DFT results

We ran r²SCAN on NH4I phase IV and found that its cell volume is 80.88 Å³ and its number of atoms in the cell is 6.

When YHf3N4 (yttrium hafnium nitride) (C2/m) is calculated with r²SCAN, the cell volume (Z = 2) is 195.2 Å³.

We ran GGA-PBEsol on CoNi2Cu5 (C2/m) and found that its cell volume is 175.6 Å³, its number of atoms in the cell is 16 and its volume per atom is 10.97 Å³.

We ran SCAN on the Y-Au-Zn compound Y4AuZn (P4/mmm) and found that its cell volume (6 atoms) is 159.7 Å³.